formula & symmetry & functional & remark & result \\
\hline
C8H10Cl2N6Zn & C2/c & r2SCAN+rVV10 & - & theoretical density 1.87 g cm⁻³ \\
amorphous Zn-Sn-Ga-In-O (cation ratio Zn:Sn:Ga:In = 42:31:22:5) & - & r2SCAN+rVV10 & a learned potential made the glass & mass per unit volume 6.05 g cm⁻³ \\